Calculated properties

When brannerite-type CuV$_{2}$O$_{6}$ (No. 12) is calculated with PBEsol (remark: other calculations of this phase find no net moment), the total magnetic moment per formula unit is 1.00 μB.
We ran r²SCAN+U on SrFeTeO6 (C2) and found that its net moment is 4.00 μB per formula unit.
We ran HSE06 on orthorhombic FeGaO$_{3}$ (No. 33) and found that its magnetic moment is 0.00 μB/formula unit.
When ZrCo6Ga6 (Immm) is calculated with r2SCAN, the net moment is 0.00 μB/formula unit.
When scandium silicide (Sc$_{5}$Si$_{3}$) (No. 140) is calculated with r2SCAN, the magnetic moment is 1.1 μB/formula unit.
When magnesium cobalt fluoride (MgCoF$_{4}$) (No. 65) is calculated with PBEsol (remark: another spin order may be lower), the net moment per formula unit is 3.0 μB.
We ran r²SCAN+rVV10 on CaZr(BO$_{3}$)$_{2}$ (No. 148) and found that its net moment is 0.00 μB/formula unit.
When lead copper gold oxide (PbCu$_{4}$Au$_{3}$O$_{12}$) (No. 204) is calculated with HSE06, the magnetic moment is 1.0 μB per formula unit.
When Eu$_{3}$(PO$_{4}$)$_{2}$ (No. 166) is calculated with r²SCAN+rVV10, the total spin moment is 21.00 μB/formula unit.
We ran r2SCAN on ZrWO2N2 (P21) and found that its magnetic moment is 0.00 μB/formula unit.
When Ru2CeSi2 (I4/mmm, tetragonal) is calculated with LDA+U, the total magnetic moment per formula unit is 0.00 μB.
When the Fe-Co compound Fe$_{2}$Co (No. 164) is calculated with r2SCAN, the magnetic moment per formula unit is 7.21 μB.
We ran r2SCAN on barium osmium silicide (BaOs$_{2}$Si$_{2}$) (No. 62) and found that its net moment is 0.00 μB per formula unit.
We ran r2SCAN on iron beryllium boride (FeBe$_{3}$B$_{2}$) (No. 44) and found that its magnetic moment is 0.00 μB per formula unit.
When cubic Laves phase GdAl$_{2}$ is calculated with B3LYP, the total magnetic moment is 7.30 μB per formula unit.
We ran HSE06+D3 on GaOCl (Pca21) and found that its net moment is 0.00 μB/formula unit.
When Ti$_{3}$GeN$_{2}$ (No. 160) is calculated with r2SCAN, the total spin moment is 0.00 μB/formula unit.
When Ga2TiHf (P4/mmm, tetragonal) is calculated with PBE, the total spin moment is 0.00 μB/formula unit.
When TlSe-type TlInS2 (I4/mcm) is calculated with r²SCAN+rVV10, the magnetic moment is 0.00 μB/formula unit.
When Mn$_{2}$SiO$_{4}$ olivine is calculated with revPBE+D3 (remark: D3 may have made this false; in its own antiferromagnetic order), the magnetic moment is 0.00 μB per formula unit.
We ran r2SCAN on Co4MnSe8 (F-43m) and found that its total spin moment is 3.00 μB per formula unit.
We ran r2SCAN on zirconium titanium silicide (ZrTiSi) (No. 189) and found that its magnetic moment per formula unit is 0.00 μB.
When the Tm-Pt-Al compound Tm$_{3}$Pt$_{4}$Al$_{4}$ (No. 71) is calculated with PBE (remark: 4f moments left out), the total spin moment is 0.00 μB/formula unit.
When CrTe$_{2}$F (No. 166) is calculated with WC, the net moment per formula unit is 2.66 μB.
When strontium iron nitride (SrFeN) (No. 63) is calculated with r2SCAN, the magnetic moment is 0.00 μB per formula unit.
We ran r²SCAN+rVV10 on the Ca-Cu-Bi compound CaCuBi (No. 186) and found that its total spin moment is 0.00 μB/formula unit.
We ran r2SCAN on tantalum vanadium tungsten boride (TaV$_{2}$WB$_{2}$) (No. 38) and found that its magnetic moment is 0.00 μB/formula unit.
When sodium calcium manganese oxide (NaCaMnO$_{4}$) (No. 43) is calculated with r²SCAN+U (remark: the magnetic order is undecided), the magnetic moment is 2.00 μB/formula unit.
When SrNi4Sn2 (I4/mcm) is calculated with PBE, the total spin moment is 0.00 μB/formula unit.
We ran r2SCAN on CsSbO$_{2}$ (No. 15) and found that its net moment is 0.00 μB/formula unit.
We ran r²SCAN+rVV10 on GaAl$_{2}$Se$_{2}$S$_{2}$ (No. 164) and found that its magnetic moment is 0.00 μB per formula unit.
We ran r2SCAN on Tl$_{2}$AlTi(AsO$_{4}$)$_{3}$ (No. 198) and found that its magnetic moment is 0.00 μB/formula unit.